When the barium tin sulfide BaSn3S4 (space group Pm) is calculated with r²SCAN+rVV10 and r²SCAN, the max. longitudinal piezo coefficient e is 0.45 C/m2, the largest longitudinal piezoelectric modulus d is 10.6 pC/N, the largest piezoelectric shear constant d is 30.0 pC/N, the magnitude of the hydrostatic piezoelectric coefficient dh is 6.9 pC/N, the largest longitudinal piezoelectric voltage constant is 68.8 mV m/N and the largest electromechanical coupling k_t² is 2.3 %.